Calculated properties

## N6ScY5 in C2/m, magnesium dopant on a scandium site (Mg_Sc)
r²SCAN with HSE06 band edges results
(0/-) defect level above the top of the valence band: 0.00 eV
(0/-) defect level below the bottom of the conduction band: 1.07 eV

## 4H-silicon carbide, pair made of a vanadium dopant on a silicon site and a phosphorus dopant on a carbon site
r2SCAN results
remark: at or just beyond a band edge in HSE06
(0/-) defect level above the top of the valence band: 2.83 eV

## orthorhombic BaF2 in Pnma, Ba vacancy
r²SCAN with HSE06 band edges results
(-/2-) defect level above the top of the valence band: 2.59 eV
(-/2-) defect level below the bottom of the conduction band: 6.53 eV

## Ba2Bi2Mg in Cmc2_1, vanadium dopant on a magnesium site
r²SCAN+rVV10 with HSE06 band edges results
(+/0) defect level above the top of the valence band: 0.19 eV
(+/0) defect level below the bottom of the conduction band: 0.77 eV
(0/-) defect level above the top of the valence band: 0.94 eV
(0/-) defect level below the bottom of the conduction band: 0.01 eV